DFT results

Crystal  Space group  Functional  Remark  Result
Co2Pd6Ni  Fmmm  DFT-r2SCAN  -  cell volume 497.1 Å³; number of atoms in the cell 36
orthorhombic MnFePdPt  Pmm2  DFT (LDA)  not the ground state  cell volume 52.77 Å³; number of formula units Z 1
orthorhombic Sn5Ge2Pb3  Imm2  DFT-HSE06  -  cell volume (Z = 2) 688.8 Å³
YCrMoO6  P1  DFT-r2SCAN  -  cell volume (Z = 1) 114.8 Å³
pyrochlore lead pyrotantalate  Fd-3m  DFT-HSE06  -  cell volume (Z = 8) 1230 Å³
Ca2Sc2S5  Cmcm  r2SCAN+rVV10  -  cell volume (Z = 4) 766.4 Å³; volume per atom 21.29 Å³
hexagonal ordered K0.5Na0.5CaBO3  P-6  DFT-r2SCAN  -  cell volume 157.2 Å³; number of atoms in the cell 12
tetragonal Cu3Cd2In3Si4S16  P-4  DFT-r2SCAN  -  cell volume (Z = 1) 629.7 Å³; volume per atom 22.49 Å³
cubic ordered TlBr0.25Cl0.75  Pm-3m  DFT-PBEsol  -  cell volume 260.4 Å³; number of atoms in the cell 8; volume per atom 32.55 Å³
Hf5RhIr4  P4/mmm  MACE-MPA-0 (machine-learned potential)  -  cell volume 175.1 Å³; number of atoms in the cell 10
rhombohedral LuCo3  R-3m  DFT-PBEsol  -  cell volume (hexagonal axes, Z = 9) 482.0 Å³
tetragonal Pd4Se  P-42_1c  PET-OMat-S (machine-learned potential)  -  cell volume (Z = 2) 161.6 Å³
SrPtCuGa5  Imm2  DFT-r2SCAN  -  cell volume 293.3 Å³; number of atoms in the cell 16
tetragonal Ni3AlTe4  I-42m  BEEF-vdW  -  cell volume (16 atoms) 409.8 Å³; volume per atom 25.61 Å³
TiMoN2  P-6  DFT-PBEsol  -  cell volume (12 atoms) 123.8 Å³; volume per atom 10.31 Å³
monoclinic Ca3Al2Sb4  C2/c  DFT-r2SCAN  -  cell volume (36 atoms) 1072 Å³
hexagonal TiFeGe  P-62m  DFT-r2SCAN  -  cell volume 126.7 Å³; number of atoms in the cell 9; volume per atom 14.08 Å³
CdInSbSe  R3m  r2SCAN+D3(BJ)-ATM  -  cell volume (hexagonal axes) 381.3 Å³; number of atoms in the cell 12
trigonal Ir2In3  P-3m1  DFT-r2SCAN  -  cell volume 97.15 Å³; number of atoms in the cell 5; volume per atom 19.43 Å³
orthorhombic ordered CsCuS0.5Se0.5  Amm2  MACE-MPA-0+D3(BJ) (machine-learned potential)  -  cell volume 406.5 Å³; number of atoms in the cell 12; volume per atom 33.87 Å³
orthorhombic SrMg2O3  Immm  SevenNet-l3i5 (machine-learned potential)  -  cell volume (12 atoms) 151.1 Å³
SrPd2GeP  I4mm  DFT (LDA)  -  cell volume (10 atoms) 178.2 Å³
monoclinic Ca2IrRhGa  C2  DFT-PBEsol  -  cell volume (Z = 2) 199.1 Å³
Sn3Ge3Se3STe2  Cm  DFT-PBEsol  -  cell volume 604.3 Å³; number of formula units Z 2
tetragonal Cu2Sb (dicopper antimonide)  P4/nmm  PET-OMat-S (machine-learned potential)  -  cell volume (6 atoms) 98.78 Å³
trigonal Zn2SSe  P3m1  Stillinger-Weber (force field)  -  cell volume 256.3 Å³; number of formula units Z 3
monoclinic CSi3O8  C2  SevenNet-l3i5+D3(BJ) (machine-learned potential)  -  cell volume 280.1 Å³; number of atoms in the cell 24
tetragonal NaSr2SiI  P4mm  DFT-PBEsol  -  cell volume 210.1 Å³; number of formula units Z 1
Cs2K2OAt2  I4/mmm  PBE0  -  cell volume (14 atoms) 601.7 Å³
tetragonal InBi (indium bismuthide)  P4/nmm  DFT-r2SCAN  -  cell volume 126.5 Å³; number of formula units Z 2
monoclinic CaAlSiN3 (CASN)  Cc  r2SCANh  -  cell volume 278.9 Å³; number of atoms in the cell 24
Al3N2P  Imm2  DFT-PBE  -  cell volume (12 atoms) 160.0 Å³